Simulation summary

SCAN gives iron scandium nitride (FeSc₃N) in Pm3̄m, no. 221 (remark: doubtful; another spin order may be lower) a magnetic moment per formula unit of 0.84 μB.
r2SCAN gives FMoO₃Rb in P2₁, no. 4 a magnetic moment per formula unit of 0.00 μB.
r²SCAN+D4 predicts that vanadium tungsten oxide (V₂W₃O₁₄) in Cm, no. 8 has a magnetic moment per formula unit of 0.00 μB.
r2SCAN gives intermetallic LaPtAl in P6₃/mmc, no. 194 a magnetic moment per formula unit of 0.00 μB.
r²SCAN+rVV10 gives mercury cadmium zinc selenide (Hg₂Cd₂ZnSe₅) in I4̄m2, no. 119 a magnetic moment per formula unit of 0.00 μB.
BLYP predicts that spinel cadmium chromium sulfide has a magnetic moment per formula unit of 6.00 μB.
PBEsol predicts that lithium cobalt zinc oxide (Li₃Co₂ZnO₆) in C2/m, no. 12 (remark: another spin order may be lower) has a magnetic moment per formula unit of 0.96 μB.
r2SCAN predicts that intermetallic ThFe₄Al₈ in I4/mmm, no. 139 has a magnetic moment per formula unit of 0.00 μB.
r2SCAN gives yttrium hafnium nitride (Y₃Hf₂N₄) in C2/m, no. 12 a magnetic moment per formula unit of 0.00 μB.
r2SCAN gives K2B2S3O13 in C2 a magnetic moment per formula unit of 0.00 μB.
PBEsol gives antiperovskite AlMn₃N (remark: other calculations of this phase find no net moment) a magnetic moment per formula unit of 2.73 μB.
r2SCAN predicts that rhodium zinc silicide (Rh₂ZnSi) in Fm3̄m, no. 225 has a magnetic moment per formula unit of 0.00 μB.
r2SCAN gives inverse spinel magnesium cobaltite in Imma, no. 74 a magnetic moment per formula unit of 0.00 μB.
r2SCAN predicts that Cr₂La₂O₃Se₂ in I4/mmm, no. 139 (remark: not the ground state) has a magnetic moment per formula unit of 8.00 μB.
PBE gives Fe2WO6 in P42/mmc a magnetic moment per formula unit of 0.00 μB.
r2SCAN predicts that potassium strontium phosphide (K₇Sr₂P) in P3̄m1, no. 164 has a magnetic moment per formula unit of 0.00 μB.